Calculated properties

[DFT-PBEsol] HfZrCN (space group P-6m2, No. 187), periodic 2/2 multilayer: enthalpy of formation = -1.47 eV per atom